With DFT-r2SCAN, we obtain for Hf2Pd9Bi in P4/mmm an optical reflectivity R at 450 nm of 61 %, an optical reflectivity R at 550 nm of 59 %, an optical reflectivity R at 633 nm of 56 % and an optical reflectivity R at 650 nm of 55 %. With r2SCAN+rVV10, we obtain for Fm$\bar{3}$m TiC (100) on a P2$_{1}$2$_{1}$2$_{1}$ BeO$_{2}$H$_{2}$ (011) substrate (remark: this method failed a lab check: work of separation) a work of separation per unit area of 0.598 J/m². Calculations on Bi1 S2 Ti1 in P3m1 with r2SCAN+rVV10 yield a formation enthalpy of -1.09 eV/atom. Calculations on FrRbAg2Te2 in P-3m1 (+2.25% shear strain between [11-20] and [1-100]) with PET-MAD-S 1.6 (machine-learned potential) yield a min. optical phonon freq. at Γ (imag. as negative) of 32.16 1/cm. Calculations on Cs2BaSrBr6 in P21/c with DFT-HSE06 yield a computed electronic band gap of 5.87 eV. With DFT-r2SCAN, we obtain for KSrAsO$_{4}$·8H$_{2}$O in I4$_{1}$md a formation enthalpy of -1.34 eV/atom. Calculations on Ni1 Pd2 Zr1 in P4/mmm with DFT-r2SCAN yield an average interband ε₂ between 800 and 2500 nm of 14. With r2SCAN + spin-orbit coupling, we obtain for holes in pyrite-type platinum dibismuthide in Pa$\bar{3}$ (remark: The undoped crystal's own electrons and holes change the coefficient by 10 μV/K or more up to 10²¹ per cm³ at 300 K, up to 10²¹ at 600 K and up to 10²¹ at 900 K, and the second set's often at heavier doping and lower temperature too. Those values hang on the overlap, and on giving electrons and holes the same relaxation time. HSE06 gives these bands no gap) a thermoelectric power at 600 K and a carrier density of 1e+18 cm⁻³ of 12 uV/K, a thermoelectric power at 600 K and a carrier density of 1e+19 cm⁻³ of 12 uV/K, a thermoelectric power at 600 K and a carrier density of 1e+20 cm⁻³ of 15 uV/K and a thermoelectric power at 600 K and a carrier density of 1e+21 cm⁻³ of 30 uV/K.